First-principles data

At the r2SCAN level, SmPdIn (space group P-62m) shows a C11 of 122 GPa, a C12 of 72.6 GPa, a C13 of 84.4 GPa, a C33 of 93.2 GPa and a C44 of 41.6 GPa. According to r²SCAN+U shifted to the HSE06 gap, Rb3WF8 (space group Cmc2_1) has a zero-frequency electronic refractive index of 1.54, an electronic contribution to the dielectric constant of 2.37, a real refractive index (589 nm) of 1.55, a long-wavelength birefringence of 0.013, a refractive-index anisotropy at 589 nm of 0.019 and a photon energy hν at the 1 per micron onset of direct absorption of 3.60 eV. At the HSE06 + SOC level, electrons in CsSbS2 (space group P21/c) shows a Seebeck coefficient S at T = 900 K and doping concentration 1e+18 cm⁻³ of -640 μV/K, a Seebeck coefficient S at T = 900 K and doping concentration 1e+19 cm⁻³ of -441 μV/K, a Seebeck coefficient S at T = 900 K and doping concentration 1e+20 cm⁻³ of -243 μV/K and a Seebeck coefficient S at T = 900 K and doping concentration 1e+21 cm⁻³ of -58 μV/K. According to HSE06+D3, Cu2BeGeTe4 (space group I-4) has a formation energy from the elements of -0.21 eV/atom.